DFT results

r²SCAN gives Sc2MnIr3 [P63/mmc] a hull distance of 74 meV per atom, an atomization energy per atom of 6.27 eV per atom, an electronic DOS g(E_F) of 0.65 per eV per atom, a Sommerfeld parameter γ from the bare DOS at E_F of 9.18 mJ/(mol K²), a crystal density of 12.29 g/cm^3 and a ΔH_f (incl. SOC) of -0.838 eV per atom. r²SCAN predicts that Ca3PtIn5 [P-62m] has a hull distance of 44 meV per atom, an atomization energy per atom of 3.32 eV per atom, an electronic DOS g(E_F) of 0.37 per eV per atom, a Sommerfeld parameter γ from the bare DOS at E_F of 7.74 mJ/(mol K²), a crystal density of 6.52 g/cm^3 and a ΔH_f (incl. SOC) of -0.664 eV per atom. r²SCAN gives HfPdCu2 [Pmmn] a hull distance of 51 meV per atom, an atomization energy per atom of 4.95 eV per atom, an electronic DOS g(E_F) of 0.42 per eV per atom, a Sommerfeld parameter γ from the bare DOS at E_F of 4.00 mJ/(mol K²), a crystal density of 11.68 g/cm^3 and a ΔH_f (incl. SOC) of -0.388 eV per atom. r²SCAN gives Ga2Pd6La3 [No. 229] a hull distance of 47 meV per atom, an atomization energy per atom of 4.67 eV per atom, an electronic DOS g(E_F) of 0.64 per eV per atom, a Sommerfeld parameter γ from the bare DOS at E_F of 16.5 mJ/(mol K²) and a crystal density of 8.89 g/cm^3.